Calculated properties

At the DFT-r2SCAN level, the (110) face of cubic intermetallic ScZrOs2 (Fm-3m) shows a WF of 4.28 eV. At the r2SCAN+rVV10 level, double perovskite cesium sodium scandium chloride (Fm-3m) shows a ρ_calc of 3.22 g/cm^3, a signed distance to the hull of all other phases (positive above) of -29 meV atom⁻¹ and an atomization energy per atom of 3.96 eV atom⁻¹. According to DFT-r2SCAN, a neutral Hf-on-Zn antisite defect (site 3 of 4) in monoclinic intermetallic HfZr2NbZn8 (Cm) (36-atom cell) has a near-Fermi-level density of states (DOS, window half-width ≈ 0.4 eV) of 0.810 states/eV per atom. At the DFT-r2SCAN level, monoclinic scandium zirconium nitride ScZr4N (C2/c) shows an average volume per atom of 20.3 Å³/atom. At the r2SCAN with HSE06 band edges level, an Al substitutional on Sn in orthorhombic indium tin oxide In2SnO5 (Cmcm) (remark: further charges may be stable) shows a zero-phonon line (ZPL) for electron capture at q = 0 of 1.51 eV, a reorganization energy for electron capture by the q = 0 defect of 0.98 eV, a ⟨ħω⟩ (e⁻ capture, initial q = 0) of 60 meV, a S (Huang–Rhys, lower bound) for e⁻ capture at q = 0 of 16.5 and a configuration-coordinate crossing-point barrier for electron capture by the 0 charge state of 0.07 eV. According to r2SCAN+U, monoclinic Cd(VO)2(PO4)2 (P2_1/c) has an energy above the convex hull of 0.0 meV atom⁻¹ and a ρ_calc of 4.08 g/cm^3. At the DFT-r2SCAN level, Sc2ZrN3 (I4/mmm) shows a bulk elastic modulus of 232 GPa. At the r2SCAN+rVV10 level, trigonal Sc2CF2 (P-3m1) shows an energy above the convex hull of 0.0 meV atom⁻¹, an atomization energy per atom of 6.31 eV atom⁻¹ and a ρ_calc of 3.82 g/cm^3.